MgRhAgIn (F-43m); r²SCAN (remark: metallic, and in good metals electrons carry most of the heat); Pugh ratio (K/G): 3.43; compressional wave velocity: 4.33 km/s; shear-wave speed c_s: 1.99 km/s; average acoustic velocity: 2.24 km/s; Debye temperature: 259 K; glass limit of κ_lat: 0.70 W/m·K
VO(SeO4) (#15); r²SCAN; Pugh ratio (K/G): 1.37; compressional wave velocity: 6.14 km/s; shear-wave speed c_s: 3.74 km/s; average acoustic velocity: 4.13 km/s; Debye temperature: 531 K; glass limit of κ_lat: 1.4 W/m·K
IrPtGa2 (#123); r²SCAN (remark: metallic, and in good metals electrons carry most of the heat); Pugh ratio (K/G): 4.57; compressional wave velocity: 4.27 km/s; shear-wave speed c_s: 1.76 km/s; average acoustic velocity: 1.99 km/s; Debye temperature: 243 K; glass limit of κ_lat: 0.73 W/m·K
CaLaRhAu (Amm2); r²SCAN (remark: metallic, and in good metals electrons carry most of the heat); Pugh ratio (K/G): 2.66; compressional wave velocity: 3.53 km/s; shear-wave speed c_s: 1.76 km/s; average acoustic velocity: 1.98 km/s; Debye temperature: 203 K; glass limit of κ_lat: 0.47 W/m·K
Ta2Nb5Sn (#139); r²SCAN (remark: metallic, and in good metals electrons carry most of the heat); Pugh ratio (K/G): 3.36; compressional wave velocity: 4.80 km/s; shear-wave speed c_s: 2.22 km/s; average acoustic velocity: 2.50 km/s; Debye temperature: 281 K; glass limit of κ_lat: 0.73 W/m·K
Gd3WB7 (Cmcm); r²SCAN (remark: metallic, and in good metals electrons carry most of the heat); Pugh ratio (K/G): 1.18; compressional wave velocity: 6.30 km/s; shear-wave speed c_s: 3.97 km/s; average acoustic velocity: 4.37 km/s; Debye temperature: 565 K; glass limit of κ_lat: 1.5 W/m·K
Sr2Ca2Bi2O (#139); r2SCAN+rVV10; Pugh ratio (K/G): 1.42; compressional wave velocity: 3.98 km/s; shear-wave speed c_s: 2.40 km/s; average acoustic velocity: 2.66 km/s; Debye temperature: 260 K; glass limit of κ_lat: 0.53 W/m·K
MgNi2Ge (#194); r²SCAN (remark: metallic, and in good metals electrons carry most of the heat); Pugh ratio (K/G): 1.64; compressional wave velocity: 5.44 km/s; shear-wave speed c_s: 3.16 km/s; average acoustic velocity: 3.50 km/s; Debye temperature: 436 K; glass limit of κ_lat: 1.1 W/m·K
SrMgAuGe2 (#119); r²SCAN (remark: metallic, and in good metals electrons carry most of the heat); Pugh ratio (K/G): 1.65; compressional wave velocity: 4.15 km/s; shear-wave speed c_s: 2.40 km/s; average acoustic velocity: 2.67 km/s; Debye temperature: 285 K; glass limit of κ_lat: 0.64 W/m·K
SrPt3Ge (#129); r²SCAN (remark: metallic, and in good metals electrons carry most of the heat); Pugh ratio (K/G): 2.41; compressional wave velocity: 4.02 km/s; shear-wave speed c_s: 2.08 km/s; average acoustic velocity: 2.33 km/s; Debye temperature: 258 K; glass limit of κ_lat: 0.63 W/m·K
Ho2CF2 (#164); r²SCAN; Pugh ratio (K/G): 1.65; compressional wave velocity: 5.22 km/s; shear-wave speed c_s: 3.02 km/s; average acoustic velocity: 3.35 km/s; Debye temperature: 411 K; glass limit of κ_lat: 1.1 W/m·K
NiMn2V3(PO4)6 (#146); r2SCAN+U; Pugh ratio (K/G): 2.40; compressional wave velocity: 7.87 km/s; shear-wave speed c_s: 4.08 km/s; average acoustic velocity: 4.56 km/s; Debye temperature: 592 K; glass limit of κ_lat: 1.7 W/m·K
BaCu2Te2 (#62); r2SCAN+rVV10; Pugh ratio (K/G): 2.19; compressional wave velocity: 3.61 km/s; shear-wave speed c_s: 1.92 km/s; average acoustic velocity: 2.15 km/s; Debye temperature: 218 K; glass limit of κ_lat: 0.48 W/m·K
UAsSe (#129); r²SCAN (remark: metallic, and in good metals electrons carry most of the heat); Pugh ratio (K/G): 1.61; compressional wave velocity: 4.02 km/s; shear-wave speed c_s: 2.34 km/s; average acoustic velocity: 2.60 km/s; Debye temperature: 271 K; glass limit of κ_lat: 0.60 W/m·K
ZrIn3 (#139); r²SCAN (remark: metallic, and in good metals electrons carry most of the heat); Pugh ratio (K/G): 1.69; compressional wave velocity: 4.30 km/s; shear-wave speed c_s: 2.47 km/s; average acoustic velocity: 2.74 km/s; Debye temperature: 290 K; glass limit of κ_lat: 0.65 W/m·K
Ta2NiSe4S2 (#12); r2SCAN+rVV10 (remark: metallic, and in good metals electrons carry most of the heat); Pugh ratio (K/G): 1.94; compressional wave velocity: 3.25 km/s; shear-wave speed c_s: 1.80 km/s; average acoustic velocity: 2.00 km/s; Debye temperature: 217 K; glass limit of κ_lat: 0.51 W/m·K
SrYAuS3 (#63); r²SCAN; Pugh ratio (K/G): 3.43; compressional wave velocity: 3.82 km/s; shear-wave speed c_s: 1.75 km/s; average acoustic velocity: 1.97 km/s; Debye temperature: 207 K; glass limit of κ_lat: 0.51 W/m·K
MgFe4P12O36 (#1); r2SCAN+U (remark: metallic, and in good metals electrons carry most of the heat); Pugh ratio (K/G): 2.01; compressional wave velocity: 6.56 km/s; shear-wave speed c_s: 3.59 km/s; average acoustic velocity: 4.00 km/s; Debye temperature: 524 K; glass limit of κ_lat: 1.5 W/m·K
Sr3ZrTi2O9 (#164); r²SCAN; Pugh ratio (K/G): 1.63; compressional wave velocity: 7.91 km/s; shear-wave speed c_s: 4.60 km/s; average acoustic velocity: 5.10 km/s; Debye temperature: 651 K; glass limit of κ_lat: 1.8 W/m·K
CoPd3Al6 (#156); r²SCAN (remark: metallic, and in good metals electrons carry most of the heat); Pugh ratio (K/G): 1.94; compressional wave velocity: 6.42 km/s; shear-wave speed c_s: 3.55 km/s; average acoustic velocity: 3.96 km/s; Debye temperature: 475 K; glass limit of κ_lat: 1.2 W/m·K
Zn2O(SO4) (#12); r²SCAN; Pugh ratio (K/G): 2.24; compressional wave velocity: 4.97 km/s; shear-wave speed c_s: 2.63 km/s; average acoustic velocity: 2.94 km/s; Debye temperature: 378 K; glass limit of κ_lat: 1.1 W/m·K
MnPdO6 (#1); r2SCAN+rVV10; Pugh ratio (K/G): 2.59; compressional wave velocity: 4.15 km/s; shear-wave speed c_s: 2.09 km/s; average acoustic velocity: 2.35 km/s; Debye temperature: 310 K; glass limit of κ_lat: 0.91 W/m·K
Cu2Mn3TiS8 (R-3m); r²SCAN (remark: metallic, and in good metals electrons carry most of the heat); Pugh ratio (K/G): 2.60; compressional wave velocity: 5.73 km/s; shear-wave speed c_s: 2.89 km/s; average acoustic velocity: 3.24 km/s; Debye temperature: 372 K; glass limit of κ_lat: 0.95 W/m·K
Nb3V8Pt (#160); r²SCAN (remark: metallic, and in good metals electrons carry most of the heat); Pugh ratio (K/G): 2.80; compressional wave velocity: 5.97 km/s; shear-wave speed c_s: 2.94 km/s; average acoustic velocity: 3.30 km/s; Debye temperature: 401 K; glass limit of κ_lat: 1.1 W/m·K